Within SevenNet-0 (machine-learned potential), Nb3Ir (space group Pm-3n) is found to have a conventional cell volume (8 atoms) of 139.5 Å³.
Fe2O8V3 (space group Cmc2_1, no. 36) was studied in r2SCAN+U+rVV10, where its conventional cell volume equals 550.2 Å³ and its number of formula units Z equals 4.